Computed values

| compound | symmetry | method | result |
|---|---|---|---|
| Bi1 La1 O6 Sb1 | P2_1/c, No. 14 | PET-MAD, harmonic, at constant volume, on a structure that the potential relaxed and DFT didn't | harmonic heat capacity at 298 K by a learned potential 177.3 J/(mol K) |
| Ge2 Ni4 Zr1 | P4_2/mnm, No. 136 | DFT (r2SCAN) | E_hull 31 meV atom⁻¹; energy of cohesion 5.05 eV atom⁻¹; N(E_F) 0.74 per eV per atom; γ_band 12.18 mJ/(mol K²); mass per unit volume 8.49 g/cm^3 |
| Na1 Np2 S3 | Immm, No. 71 | DFT (r2SCAN) | E_hull 35 meV atom⁻¹; energy of cohesion 5.05 eV atom⁻¹; N(E_F) 0.42 per eV per atom; γ_band 5.94 mJ/(mol K²); mass per unit volume 7.04 g/cm^3; SOC-corrected formation energy -1.825 eV atom⁻¹ |
| MgGa2SiN4 | I-42m | PET-OMAD-S (machine-learned potential) | softest optical mode frequency at q = 0 (negative if unstable) 195.6 1/cm; direction-averaged CLTE at room temperature 4.169 10⁻⁶/K; Grüneisen parameter at room temperature 0.880; constant-pressure heat capacity at room temperature 134.56 J/(mol K); absolute entropy at 298.15 K 114.72 J/(mol K) |